Computed values

the study of a defect (r2SCAN, against HSE06's band edges) predicts that the Cu_i defect in trirutile-type Al2TeO6 has an E_f(defect) at EF = (EV + EC)/2 for the most favorable chemical potentials of 3.34 eV and a formation energy of interstitial Cu at mid-gap, referenced to elemental Cu of 3.30 eV.
the study of a defect (r2SCAN, against HSE06's band edges) gives the Zn_Al defect in cubic ordered Ga0.875Al0.125As (F-43m) an E_f(defect) at EF = (EV + EC)/2 for the most favorable chemical potentials of -0.15 eV and a ΔHf of the defect at EF = E_VBM + Eg/2 on its energetically preferred site, in its most favorable growth limit of -0.15 eV.
the study of a defect (r2SCAN, against HSE06's band edges) predicts that the H_i defect in β′-Mg9Si5 has an E_f(defect) at EF = (EV + EC)/2 for the most favorable chemical potentials of 1.11 eV.
the study of a defect (r2SCAN+rVV10, against HSE06's band edges) gives the H_i defect in tetragonal InZn2LiTe4 (I-42m) an E_f(defect) at EF = (EV + EC)/2 for the most favorable chemical potentials of 2.13 eV.
the study of a defect (r2SCAN, against HSE06's band edges) gives In on V's site in Zn6VO4(PO4)3 (P1) an E_f(defect) at EF = (EV + EC)/2 for the most favorable chemical potentials of 3.73 eV.
the study of a defect (r2SCAN+rVV10, against HSE06's band edges) gives interstitial H in CuAlP4 (P41) an E_f(defect) at EF = (EV + EC)/2 for the most favorable chemical potentials of 1.69 eV and a ΔE_form(H_i, q = +1) at the VBM of 0.90 eV.
the study of a defect (r2SCAN+rVV10, against HSE06's band edges) gives interstitial Ag in BaSn2S3 (P21/m) an E_f(defect) at EF = (EV + EC)/2 for the most favorable chemical potentials of 1.13 eV and a formation energy of the interstitial with the Fermi level at midgap, referenced to the pure element of 1.13 eV.
the study of a defect (r2SCAN, against HSE06's band edges) predicts that the Ge_P defect in tetragonal SnBeP2 (I-42d) has an E_f(defect) at EF = (EV + EC)/2 for the most favorable chemical potentials of 1.21 eV.